DFT results

Within r²SCAN, Cu7Se2S2 (space group Cmmm) is found to have a ρλ along the worst axis of 31.6 ×10⁻¹⁶ Ω m².